First-principles data

At the r2SCAN+U level, Ni3Mg5O8 in R-3m, No. 166 (at 300 K) shows a cubic forces at classical thermal displacements percent of harmonic of 14 and a four phonon percent of heat carrying phonons scattering of 5.